Crystal; Symmetry; System; Method; Np IS vs. NpAl2 [mm/s]
rhombohedral RbNa2NpI6; R3; Mössbauer signal from 237Np nuclei; r²SCAN; 28
orthorhombic FrAuNpSe3; Cmcm; Mössbauer signal from 237Np nuclei; r²SCAN+rVV10; 5
rhombohedral K4Np3PuSe8; R-3m; Mössbauer signal from 237Np nuclei; r²SCAN+rVV10; 23
Tl3Pb2NpS6; C2/m; 237Np Mössbauer spectrum; r²SCAN+rVV10; -19
Cs3Np2Br9; R-3c; 237Np Mössbauer spectrum; r²SCAN; 27
Na3NpS4; P2/c; 237Np Mössbauer spectrum; r²SCAN; -21
tetragonal Tl4NpO5; I4/m; Mössbauer signal from 237Np nuclei; r²SCAN; -59
monoclinic In2NpBr6; P21/c; Mössbauer signal from 237Np nuclei; r²SCAN; -2